First-principles data

Ca2P2S6 (No. 14) / r2SCAN meta-GGA / energy separation between the two highest valence bands: 0.00 eV